Sr5Ge2Bi in I4/mcm / r2SCAN meta-GGA / electrons outside the atoms per formula unit: 0.34
Co2VSi in P4/mmm / r2SCAN meta-GGA / interband ε2 (3 eV): 22 / interband ε2 (5 eV): 7.9
Mn3CoB4 in Pm, j: 0.38, double counting: fixed, bands: pbesol, kelvin: 600 / PBEsol+DMFT at 600 K with J = 0.38 eV and a fixed double counting / magnetic ions' share of the states at the poorer edge of the gap by DMFT, taken as 0 if there is no gap or a wide band sets it: 0.00 %
Yb2PdGe6 in Amm2 / r2SCAN meta-GGA / electrons per atom (filled shells, Ge 4s): 1.3 / band centre from the Fermi level (filled shells, Ge 4s): -8.47 eV / electrons per atom (filled shells, Ge 4p): 2.6 / band centre from the Fermi level (filled shells, Ge 4p): -3.18 eV
CaIrPdGa2 in P4/nmm / r2SCAN meta-GGA / elastic constant (C11): 139 GPa / elastic constant (C12): 86.0 GPa / elastic constant (C13): 111 GPa / elastic constant (C33): 161 GPa / elastic constant (C44): 34.1 GPa / elastic constant (C66): 32.7 GPa
PdTl2F6 in P-3m1, (10-10) surface, d_slab = 10.2 Å / HSE06 hybrid DFT / calculated band gap: 3.7 eV
TeO3 in Pnma / r2SCAN meta-GGA / bulk over shear modulus: 1.04 / longitudinal sound speed: 6.59 km/s / transverse sound speed: 4.28 km/s / mean sound speed: 4.69 km/s / Debye temperature: 614 K / minimum lattice thermal conductivity: 1.6 W/(m K)
Cu3Pb in Pmmn / r2SCAN meta-GGA / formation energy: 0.2 eV per atom
Cs2CaPaSe4 in P2/m / r2SCAN+rVV10 / formation energy: -1.8 eV per atom
HoIn3 in Pm-3m / r2SCAN meta-GGA / mean Bader charge (Ho): 1.35 e / mean Bader charge (In): -0.45 e
YMnNiC2 in I-4m2 / r2SCAN meta-GGA / band centre from the Fermi level (filled shells, C 2p): -4.68 eV
Bi2MoO6 in Pbca / r2SCAN meta-GGA / bulk over shear modulus: 0.84 / longitudinal sound speed: 3.91 km/s / transverse sound speed: 2.65 km/s / mean sound speed: 2.90 km/s / Debye temperature: 363 K / minimum lattice thermal conductivity: 0.91 W/(m K)